Formula & Symmetry & Case & Method & Remark & Result \\
\hline
InSnI$_3$ & Pnma, #62 & - & HSE & - & calculated band-gap energy 2.4 eV \\
P63/mmc Be(10-11) on C2/m CuNbO3(110) & - & - & r2SCAN+rVV10 with HSE06 band edges & this method failed a lab check: a barrier's change between two metals on one substrate & Schottky barrier height for electrons 0.45 eV; Schottky barrier height for holes 1.79 eV \\
Al$_3$PAs$_2$ & P3m1, #156 & cell parameters taken from Al$_3$PSb$_2$ & SevenNet-l3i5 (machine-learned potential) & - & minimum optical phonon frequency ω$_{min}$ at the Γ point (imaginary modes negative) 47.49 cm⁻¹ \\
Sc$_2$ZrRu$_3$ & P-3m1, #164 & - & r²SCAN & - & electric field gradient (EFG) V$_{zz}$ at scandium nuclei -0.11 ×10²¹ V/m²; EFG asymmetry parameter η at the Sc site 0.00; magnitude of the Sc quadrupole coupling constant 0.600 MHz; highest nuclear quadrupole resonance frequency of scandium 0.129 MHz; electric field gradient (EFG) V$_{zz}$ at zirconium nuclei 0.70 ×10²¹ V/m²; EFG asymmetry parameter η at the Zr site 0.00 \\